Simulation summary

[r2SCAN+rVV10] BNH (P21/c): conventional cell volume (24 atoms) = 212.4 Å³, volume per atom = 8.850 Å³
[DFT (PBEsol)] PbSi2C2Sn (P3m1): conventional cell volume (6 atoms) = 99.15 Å³, volume per atom = 16.53 Å³
[r2SCAN meta-GGA] V5Te8 (C2/m): conventional cell volume = 659.4 Å³, number of formula units Z = 2
[rVV10] Re2S3Se (P3m1): conventional cell volume = 113.7 Å³, number of formula units Z = 1